DFT results

We ran G0W0+BSE on Ni2GeO6 [No. 12] and found that its optical gap (lowest bright exciton) is 3.076 eV and its index of refraction at 589 nm (excitons included) is 2.835.

When HfMn2Al5 [No. 139] is calculated with r²SCAN, the reflectance at 450 nm is 53 %, the reflectance at 550 nm is 53 %, the reflectance at 633 nm is 56 % and the reflectance at 650 nm is 56 %.